TaNb5C3Se6 (Cm) by PET-OMat-S (machine-learned potential) (remark: doubtful: it includes the strain energy of another functional's geometry) → excess enthalpy over a mechanical mixture of R-3m Nb2CSe2 and R-3m Ta2CSe2 -2.946 meV atom⁻¹